Mo2Ta3 in No. 69 by TPSS => volume of the conventional unit cell 338.9 Å³, number of formula units Z 4, volume per atom 16.95 Å³